Simulation summary

We ran r²SCAN+U on AgFeF5 in C2/c and found that its volume is 14.2 Å³ per atom.
We ran HSE06+D3(BJ) on GaInSTe in P3̄m1 (-1.5% (0001) biaxial strain) and found that its volume is 26.1 Å³ per atom.